Computed values

| Crystal | Symmetry | Theory | Formation enthalpy [eV per atom] |
|---|---|---|---|
| Ti₂FeNiIr₂Al₂ | No. 115 | r2SCAN | -0.83 |
| Gd₄Fe₄O₁₁ | No. 1 | r²SCAN+U | -2.71 |
| TiPd₄In₃ | No. 123 | r2SCAN | -0.58 |
| Ba₂SrCaAu | No. 123 | r2SCAN | -0.31 |